Computed values

With r2SCAN+U, we obtain for FeP2O7 (C2/m) an average Bader volume per Fe atom of 7.6 Å3, an average Bader volume per P atom of 2.8 Å3 and an average Bader volume per O atom of 15.5 Å3. With WC, we obtain for NbIrSi (Pnma) a density of states within about 0.4 eV of the Fermi energy of 0.400 states/eV per atom. With r2SCAN+rVV10, we obtain for La₄N₂PSb₂ (C2/m, monoclinic) a formation energy from the elements of -1.43 eV per atom. With MEAM (force field), we obtain for CrNi₇ (P4/mmm, tetragonal) a C44 of 122.6 GPa, a ν_VRH of 0.302, a longitudinal wave velocity of the polycrystalline aggregate of 5.864 km/s, a vt (polycrystal) of 3.125 km/s and a Debye temperature derived from elastic moduli of 467.1 K.